Computed values

crystal  symmetry  system  theory  remark  result
Cu6ScO8Cl  Fm-3m, No. 225  -  r2SCAN  -  magnetic moment 0.12 Bohr magnetons per atom
AlGeF5  Immm, No. 71  -  r2SCAN  -  Al 3p orbital occupancy per atom 0.5; normalized first moment of the occupied Al 3p projected density of states about the VBM -5.17 eV; Ge 4s orbital occupancy per atom 1.9; normalized first moment of the occupied Ge 4s projected density of states about the VBM -4.02 eV; Ge 4p orbital occupancy per atom 0.7; normalized first moment of the occupied Ge 4p projected density of states about the VBM -4.92 eV
FeV2S6  C2/m, No. 12  uniaxial [010] strain of +1%  rev-vdW-DF2  -  DOS within ~0.2 eV of EF 0.388 states/eV per atom; strain energy Es 0.790 meV/atom; uniaxial stress (tension positive) 1.507 GPa
SrPd(SeO3)2  C2/c  -  r2SCAN  without LO-TO splitting  top zone-centre optical mode 860 1/cm
Rh2NbIn  P4/mmm, No. 123  -  r2SCAN  metallic, and in good metals electrons carry most of the heat  ratio of bulk to shear moduli (K/G) 2.42; vl 5.34 km/s; S-wave velocity VS 2.76 km/s; average elastic wave velocity vm 3.09 km/s; Debye temperature (ΘD) 364 K; κL,min 0.95 W/(m·K)
filled beta-Mn-type Mo3Pt2N  -  -  r2SCAN  -  Mo 4d projected DOS at the Fermi level (states/eV per Mo atom) 0.28; Pt 5d projected DOS at the Fermi level (states/eV per Pt atom) 0.16; N 2p projected DOS at the Fermi level (states/eV per N atom) 0.058
Hf2TaC2P  P63mc, No. 186  -  r2SCAN  -  computed VBM–CBM gap 0.00 eV
Sn6SSe5  C2/m, No. 12  -  PBEsol  -  polycrystalline shear modulus in the Voigt-Reuss-Hill approximation 29.50 GPa; VRH-averaged elastic modulus E 75.32 GPa; Poisson's ratio νH in the Hill approximation 0.277; longitudinal wave velocity of the polycrystalline aggregate 3.961 km/s; S-wave velocity of the polycrystalline material 2.200 km/s; θD from the mean sound velocity 246.7 K